{"compound": "PtPdAl3", "space_group": "P-3m1, trigonal", "system": "random solid solution", "method": "r²SCAN", "volume [Å³/atom]": 15.9}
{"compound": "orthorhombic Al3InAsSb3", "space_group": "Pmm2, orthorhombic", "method": "r²SCAN", "volume [Å³/atom]": 29.0}